Computed values

r2SCAN+U shifted to the HSE06 gap predicts that the yttrium iron chromium oxide Y₂FeCrO₆ (space group P2₁/c) has a n(589 nm) nearly ⊥ ab of 2.19, a 589 nm refractive index along an indicatrix axis inclined at 3° to a of 2.23 and a refractive index n along [010] at λ = 589 nm of 2.25.

r2SCAN+U predicts that the (100) surface of Mg2NiTa2O8 (space group C2/c) (ending in half a plane of Ni over O) has a γ_surf of 1.17 J m-2.

r2SCAN+rVV10 gives V₂C(110) [Pbcn] on top of SbI₃(101̄1) [R3̄] (remark: this method failed a lab check: work of separation) an ideal work of separation (W_sep) of 2.80 J m-2.

HSE gives In2AlGaP2Sb2 (space group Cm) (-2.4% biaxial strain in the (010) plane) a cell volume per atom of 26.3 Å³ per atom.

r2SCAN+rVV10 gives a PtSSe/ZrSeS van der Waals heterostructure a binding energy Eb of 14.24 meV/Å^2, a vertical distance between the layers of 3.386 Å and an interfacial dipole of -0.07 eV.

r2SCAN+rVV10 gives TbTmS₂Cl₂ (space group Pmm2) a cell volume per atom of 26.1 Å³ per atom.

r²SCAN gives intermetallic Sc₂Rh₃Zn₂ (space group C2/m) a CIE L* of 76, a CIELAB red-green coordinate a* of 3, a color parameter b* of 8 and a chroma (C*ab) of 9.

r²SCAN predicts that Sc₃TiC₂S₂ (space group P3m1) has a T_lum (film thickness 10 nm) of 33 %, a spectral width of the hyperbolic regime of 0.27 eV and an average imaginary part of the interband relative permittivity (800–2500 nm) of 4.9.